Computed values

r2SCAN+rVV10 run on amorphous Y38Al34Hf28 oxynitride with 44% N (remark: a learned potential made the glass) finished: mean Born charge (Al) = 2.67 e, mean Born charge (Hf) = 4.37 e, mean Born charge (N) = -2.90 e, mean Born charge (O) = -2.46 e, mean Born charge (Y) = 3.76 e
r2SCAN+rVV10 run on HfO2–Sc2O3–Ta2O5 glass (86.4 mol% HfO2, 8 mol% Sc2O3, 5.7 mol% Ta2O5) (remark: a learned potential made the glass) finished: mean Born charge (Hf) = 5.05 e, mean Born charge (O) = -2.51 e, mean Born charge (Sc) = 3.92 e, mean Born charge (Ta) = 5.82 e
r2SCAN+rVV10 run on Si58H42 glass (mass density 2.048 g cm⁻³) (remark: a learned potential made the glass) finished: mean Born charge (H) = -0.60 e, mean Born charge (Si) = 0.44 e
r2SCAN+rVV10 run on amorphous Si79B11Li10 oxide (remark: a learned potential made the glass) finished: mean Born charge (B) = 2.13 e, mean Born charge (Li) = 1.05 e, mean Born charge (O) = -1.59 e, mean Born charge (Si) = 3.19 e
r2SCAN+rVV10 run on (B2O3)0.209(SiO2)0.392(CaO)0.342(Al2O3)0.057 glass (remark: a learned potential made the glass) finished: mean Born charge (Al) = 2.70 e, mean Born charge (B) = 2.16 e, mean Born charge (Ca) = 2.36 e, mean Born charge (O) = -1.67 e, mean Born charge (Si) = 3.13 e
r2SCAN+rVV10 run on amorphous Ge19Sn5Se76 (remark: a learned potential made the glass) finished: mean Born charge (Ge) = 2.34 e, mean Born charge (Se) = -0.77 e, mean Born charge (Sn) = 2.82 e
r2SCAN+rVV10 run on amorphous Ge11Se81S8 (remark: a learned potential made the glass) finished: mean Born charge (Ge) = 2.34 e, mean Born charge (S) = -0.81 e, mean Born charge (Se) = -0.24 e
r2SCAN+rVV10 run on amorphous Al76Y12Zr12 oxide (remark: a learned potential made the glass) finished: mean Born charge (Al) = 2.78 e, mean Born charge (O) = -1.99 e, mean Born charge (Y) = 3.69 e, mean Born charge (Zr) = 4.53 e
r2SCAN+rVV10 run on Ge23Si5Te62Se10 glass (at.%) (remark: a learned potential made the glass) finished: mean Born charge (Ge) = 2.12 e, mean Born charge (Se) = -1.63 e, mean Born charge (Si) = 2.29 e, mean Born charge (Te) = -0.70 e
r2SCAN+rVV10 run on amorphous Pb46Ga40Te14 oxide (remark: a learned potential made the glass) finished: mean Born charge (Ga) = 2.91 e, mean Born charge (O) = -2.21 e, mean Born charge (Pb) = 2.85 e, mean Born charge (Te) = 3.59 e
r2SCAN+rVV10 run on Si0.7Al0.3O0.46N0.93 glass (remark: a learned potential made the glass) finished: mean Born charge (Al) = 2.76 e, mean Born charge (N) = -2.33 e, mean Born charge (O) = -1.99 e, mean Born charge (Si) = 3.23 e
r2SCAN+rVV10 run on amorphous Ti69Nb19Bi12 oxide (remark: a learned potential made the glass) finished: mean Born charge (Bi) = 4.75 e, mean Born charge (Nb) = 6.29 e, mean Born charge (O) = -2.66 e, mean Born charge (Ti) = 5.29 e
r2SCAN+rVV10 run on TiO2–SiO2 glass (90 mol% TiO2, 10 mol% SiO2) (remark: a learned potential made the glass) finished: mean Born charge (O) = -2.57 e, mean Born charge (Si) = 4.05 e, mean Born charge (Ti) = 5.26 e
r2SCAN+rVV10 run on (Bi2O3)0.404(Ga2O3)0.351(TeO2)0.246 glass (remark: a learned potential made the glass) finished: mean Born charge (Bi) = 3.94 e, mean Born charge (Ga) = 3.00 e, mean Born charge (O) = -2.25 e, mean Born charge (Te) = 3.71 e
r2SCAN+rVV10 run on Al0.54B0.26Si0.2O0.64N0.64 glass (remark: a learned potential made the glass) finished: mean Born charge (Al) = 2.77 e, mean Born charge (B) = 2.00 e, mean Born charge (N) = -2.21 e, mean Born charge (O) = -1.93 e, mean Born charge (Si) = 3.18 e
r2SCAN+rVV10 run on (SnO2)0.484(In2O3)0.137(ZnO)0.273(Al2O3)0.106 glass (remark: a learned potential made the glass) finished: mean Born charge (Al) = 2.88 e, mean Born charge (In) = 3.25 e, mean Born charge (O) = -2.04 e, mean Born charge (Sn) = 3.97 e, mean Born charge (Zn) = 2.18 e